{"compound": "PbCdLi₂Br₆", "space_group": "No. 146", "method": "PBEsol", "unit-cell volume (hexagonal axes, 30 atoms) [Å³]": 810.1}
{"compound": "Pt₂Sc", "space_group": "No. 227", "method": "PBEsol", "unit-cell volume [Å³]": 409.4, "number of formula units Z": 8}
{"compound": "ScHfRuCo", "space_group": "P4mm", "method": "r²SCAN", "conventional cell volume (4 atoms) [Å³]": 64.73}
{"compound": "Ga₄Sb₃N", "space_group": "No. 215", "method": "LAK", "volume of the unit cell (Z = 1) [Å³]": 199.9}
{"compound": "Mo₂W₃Ta", "space_group": "No. 8", "method": "CHGNet 0.3.0 (machine-learned potential)", "volume of the conventional unit cell [Å³]": 196.4, "number of atoms in the cell": 12}
{"compound": "potassium nitrate-IV", "method": "r²SCAN", "unit cell volume [Å³]": 288.8, "number of formula units Z": 4}
{"compound": "TiMo₂Se₆", "space_group": "No. 164", "method": "optB88-vdW", "volume of the unit cell (Z = 1) [Å³]": 193.4}
{"compound": "SrBaRbO₆Br", "space_group": "No. 160", "method": "MACE-MPA-0 (machine-learned potential)", "cell volume (hexagonal axes) [Å³]": 539.8, "number of atoms in the cell": 30, "volume per atom [Å³]": 17.99}